* AlInO$_{3}$ (P6$_{3}$/mmc): r²SCAN hole polaron binding energy (Fröhlich model) 254 meV, Fröhlich polaron binding energy E$_{p}$ (electron) 100 meV
* ferroelectric lithium metatantalate: r²SCAN hole polaron binding energy (Fröhlich model) 363 meV, Fröhlich polaron binding energy E$_{p}$ (electron) 246 meV